First-principles data

[r2SCAN] VLiF6 [Fm-3m, #225]: volume of the unit cell = 433.0 Å³, number of atoms in the cell = 32
[r2SCAN+rVV10] BaAl2Te4 [I422]: unit cell volume = 491.3 Å³, number of formula units Z = 2
[PET-OMAD-S (machine-learned potential)] GaAuZr [F-43m, #216]: cell volume (12 atoms) = 241.1 Å³, volume per atom = 20.09 Å³
[PBE] 1T-palladium ditelluride: volume of the conventional unit cell (3 atoms) = 77.95 Å³
[PBE] Sn2GeSeTe2 [P-3m1, #164]: conventional cell volume = 177.7 Å³, number of atoms in the cell = 6
[r2SCAN+rVV10] CoCdS2 [P-4m2, #115] (remark: not the ground state): volume of the conventional unit cell = 80.37 Å³, number of formula units Z = 1, volume per atom = 20.09 Å³
[r2SCAN] Zn3Au2K [P6/mmm, #191]: cell volume V = 121.6 Å³, number of atoms in the cell = 6
[r2SCAN] AlNb2ScC2 [P63/mmc, #194]: unit cell volume = 167.8 Å³, number of formula units Z = 2
[PET-OMAD-S (machine-learned potential)] V2W2Si3Ge [Pm, #6]: cell volume V = 112.7 Å³, number of formula units Z = 1
[rigid-ion Morse (force field)] γ-lithium iron(III) oxide (remark: not the ground state): volume of the unit cell (16 atoms) = 134.2 Å³
[HISS] InCo2Y2 [P4/mbm, #127] (remark: doubtful: it relaxed to a cell whose proportions differ from the given one's by over 8%): volume of the unit cell (10 atoms) = 218.6 Å³
[r2SCAN+D3(BJ)] InSeI (indium selenoiodide) [P3m1, #156]: unit cell volume (3 atoms) = 93.74 Å³
[r2SCAN+D3] HfTeSe [P3m1, #156]: cell volume V (3 atoms) = 84.18 Å³
[r2SCAN] ZnPbCs2O4 [I-4, #82]: unit-cell volume (16 atoms) = 323.4 Å³
[MACE-MPA-0+D3(BJ) (machine-learned potential)] NiSrH6 [R-3m, #166]: cell volume V (hexagonal axes) = 218.9 Å³, number of formula units Z = 3
[r2SCAN] NiV2O6 [C2/m]: volume of the unit cell = 199.8 Å³, number of formula units Z = 2